{"compound": "half-Heusler YPdBi", "space_group": "F-43m", "system": "(100) surface", "method": "DFT (r2SCAN)", "remark": "on (100)", "activation barrier Ea for dissociative adsorption of H2S(g) calculated with the r2SCAN functional [eV]": 0.00}